Simulation summary

compound; functional; remark; harmonic heat capacity (100 K) [J/(g K)]; harmonic heat capacity (150 K) [J/(g K)]; harmonic heat capacity (200 K) [J/(g K)]; harmonic heat capacity (250 K) [J/(g K)]; harmonic heat capacity (300 K) [J/(g K)]; harmonic heat capacity (400 K) [J/(g K)]
a-Hf0.35Al0.31Si0.26Zr0.08O1.845; r2SCAN+rVV10; a learned potential made the glass; 0.155; 0.242; 0.315; 0.373; 0.418; 0.482
a-Ta0.52Ga0.26Zn0.22O1.91; r2SCAN+rVV10; a learned potential made the glass; 0.153; 0.222; 0.275; 0.315; 0.345; 0.385